Calculated properties

With PET-OMAD-S (machine-learned potential), we obtain for TaMoC2 (P-3m1) a cell volume V (4 atoms) of 43.14 Å³.
With GGA-PBE, we obtain for SnSiO4 (Pmn21) a cell volume V of 122.7 Å³ and a number of atoms in the cell of 12.